We ran r²SCAN on Ca2Rh2O7 (Fd-3m) and found that its MFA critical temperature Tc is 301 K, its asymptotic Curie temperature is 301 K and its bandwidth of the spin-wave dispersion is 118 meV. We ran r²SCAN on Sc2Al (P6_3/mmc) and found that its MFA critical temperature Tc is 156 K, its asymptotic Curie temperature is 156 K and its bandwidth of the spin-wave dispersion is 202 meV.